- MgTaON (P6_3mc): r²SCAN net moment m per formula unit 0.00 μ_B
- BeAuF4 (I4/mcm): r2SCAN+rVV10 total spin moment 0.00 μB per formula unit
- calcite-type FeBO3 (R-3c): AM05 (remark: in its own antiferromagnetic order) net moment 0.00 μB/formula unit
- CuAgIrBr6 (R3): optPBE-vdW (remark: doubtful: the smearing may have much effect on the result; another spin order may be lower) magnetic moment 0.89 μB per formula unit
- Zr2V3Si4 (P21/c): r²SCAN magnetic moment 0.00 μB per formula unit
- DyMnC2 (Amm2): r²SCAN (remark: 4f moments left out) magnetic moment 2.5 μB/formula unit
- Sr2CaSnS4 (Pmn2_1): r²SCAN total magnetic moment 0.00 μB/formula unit
- Li3Pd2H2 (I4/mmm): r²SCAN magnetic moment per formula unit 0.00 μB